At the DFT-r2SCAN level, Ba1 Li1 Tl4 (Cmcm, No. 63) shows an interband ε2 (3 eV) of 6.8 and an interband ε2 (5 eV) of 3.5.

At the DFT-r2SCAN level, Cu1 Pd1 Ti4 (Cmmm, No. 65) shows an interband ε2 (0.5 eV) of 53, an interband ε2 (0.75 eV) of 43, an interband ε2 (1 eV) of 31, an interband ε2 (1.25 eV) of 32, an interband ε2 (1.5 eV) of 39 and an interband ε2 (2 eV) of 28.

At the DFT-r2SCAN level, Ti5NbFe4 (P4/mmm) shows an interband ε2 (0.5 eV) of 39, an interband ε2 (0.75 eV) of 36, an interband ε2 (1 eV) of 38, an interband ε2 (1.25 eV) of 31, an interband ε2 (1.5 eV) of 30 and an interband ε2 (2 eV) of 34.

At the DFT-r2SCAN level, Ir3 La3 Si1 (C2/m, No. 12) shows an interband ε2 (0.5 eV) of 76, an interband ε2 (0.75 eV) of 41, an interband ε2 (1 eV) of 31, an interband ε2 (1.25 eV) of 27, an interband ε2 (1.5 eV) of 23 and an interband ε2 (2 eV) of 22.

According to DFT-r2SCAN, Ni2 Pd1 Pt1 (Cmmm, No. 65) has an interband ε2 (3 eV) of 11 and an interband ε2 (5 eV) of 5.1.

According to DFT-r2SCAN, Al9 Ga2 La3 (Immm, No. 71) has an interband ε2 (3 eV) of 17 and an interband ε2 (5 eV) of 6.6.

At the DFT-r2SCAN level, Ni2 Sb1 Sn2 (P2<sub>1</sub>/m, No. 11) shows an interband ε2 (0.5 eV) of 84, an interband ε2 (0.75 eV) of 48, an interband ε2 (1 eV) of 47, an interband ε2 (1.25 eV) of 42, an interband ε2 (1.5 eV) of 34 and an interband ε2 (2 eV) of 26.

According to DFT-r2SCAN, As1 C1 Hf1 Ti1 (P-3m1, No. 164) has an interband ε2 (0.5 eV) of 23, an interband ε2 (0.75 eV) of 12, an interband ε2 (1 eV) of 13, an interband ε2 (1.25 eV) of 15, an interband ε2 (1.5 eV) of 16 and an interband ε2 (2 eV) of 15.

According to DFT-r2SCAN, Ag1 In4 La2 Zn3 (P-4m2, No. 115) has an interband ε2 (0.5 eV) of 47, an interband ε2 (0.75 eV) of 35, an interband ε2 (1 eV) of 28, an interband ε2 (1.25 eV) of 26, an interband ε2 (1.5 eV) of 24 and an interband ε2 (2 eV) of 21.

At the DFT-r2SCAN level, Hf2 N4 Ti3 (P-3m1, No. 164) shows an interband ε2 (0.5 eV) of 109, an interband ε2 (0.75 eV) of 54, an interband ε2 (1 eV) of 30, an interband ε2 (1.25 eV) of 19, an interband ε2 (1.5 eV) of 15 and an interband ε2 (2 eV) of 11.

According to DFT-r2SCAN, Sc2CoCu (P4/mmm) has an interband ε2 (0.5 eV) of 52, an interband ε2 (0.75 eV) of 46, an interband ε2 (1 eV) of 18, an interband ε2 (1.25 eV) of 14, an interband ε2 (1.5 eV) of 11 and an interband ε2 (2 eV) of 12.

At the DFT-r2SCAN level, GdMg2Ag (Fm-3m) shows an interband ε2 (3 eV) of 9.0 and an interband ε2 (5 eV) of 7.6.

At the DFT-r2SCAN level, As3 Mg1 Ni5 (Cmcm, No. 63) shows an interband ε2 (0.5 eV) of 73, an interband ε2 (0.75 eV) of 50, an interband ε2 (1 eV) of 33, an interband ε2 (1.25 eV) of 29, an interband ε2 (1.5 eV) of 26 and an interband ε2 (2 eV) of 17.

At the DFT-r2SCAN level, In1 La1 Y1 Zn1 (F-43m, No. 216) shows an interband ε2 (3 eV) of 12 and an interband ε2 (5 eV) of 5.3.

According to DFT-r2SCAN, Co1 Cu1 Rb1 Se3 (P2<sub>1</sub>/m, No. 11) has an interband ε2 (3 eV) of 4.2 and an interband ε2 (5 eV) of 4.8.

According to DFT-r2SCAN, Pt1 Sr1 Zn4 (P-6m2, No. 187) has an interband ε2 (0.5 eV) of 133, an interband ε2 (0.75 eV) of 52, an interband ε2 (1 eV) of 27, an interband ε2 (1.25 eV) of 17, an interband ε2 (1.5 eV) of 14 and an interband ε2 (2 eV) of 11.